Calculated properties

DFT (r2SCAN) run on lead disulfide (Pnnm) finished: volume of the unit cell (Z = 2) = 168.9 Å³, volume per atom = 28.15 Å³
rMS-RPBEl run on Rb₂Li₂Cd₂Se₃S (C2) finished: volume of the unit cell = 569.4 Å³, number of atoms in the cell = 20
r2SCAN+U run on CoMn₂O₃ (Cmc2₁) finished: volume of the unit cell (Z = 4) = 307.9 Å³, volume per atom = 12.83 Å³
MACE-MPA-0 (machine-learned potential) run on SrAuAl (Pnma) finished: volume of the unit cell = 289.7 Å³, number of formula units Z = 4
optB88-vdW run on Cs₄OBrI (I4mm) finished: volume of the unit cell (14 atoms) = 603.6 Å³, volume per atom = 43.11 Å³
DFT (r2SCAN) run on FrLuO₂ (P6₃/mmc) finished: volume of the unit cell (Z = 2) = 147.6 Å³
SCAN+rVV10 run on Ca₂CdAsSb (Cmc2₁) finished: volume of the unit cell = 550.3 Å³, number of atoms in the cell = 20
DFT (LDA) run on hcp magnesium metal finished: volume of the unit cell (2 atoms) = 43.02 Å³
r2SCAN+U run on W₄O₅(PO₄)₄ (P1) finished: volume of the unit cell = 772.0 Å³, number of formula units Z = 2, volume per atom = 13.31 Å³
PET-OMAD-S (machine-learned potential) run on Ca2GeAl (Cmcm) finished: volume of the unit cell = 370.9 Å³, number of formula units Z = 4, volume per atom = 23.18 Å³
hybrid DFT (HSE06) run on L12 CrPt₃ (Pm-3m) finished: volume of the unit cell = 59.64 Å³, number of atoms in the cell = 4
HSE06+D3 run on Bi2Si3O9 (P63/m) finished: volume of the unit cell = 375.2 Å³, number of formula units Z = 2
DFT (r2SCAN) run on GaAl₄P₄As (R3m) finished: volume of the unit cell (hexagonal axes, 30 atoms) = 628.4 Å³, volume per atom = 20.95 Å³
DFT (LDA) run on InBi (F-43m) finished: volume of the unit cell = 294.4 Å³, number of atoms in the cell = 8, volume per atom = 36.81 Å³
DFT (r2SCAN) run on GeAs₂S₂Te₂ (I-4m2) finished: volume of the unit cell = 343.7 Å³, number of atoms in the cell = 14
rigid-ion Morse (force field) run on Sn₂GeSiO₈ (I-4) finished: volume of the unit cell (24 atoms) = 251.8 Å³, volume per atom = 10.49 Å³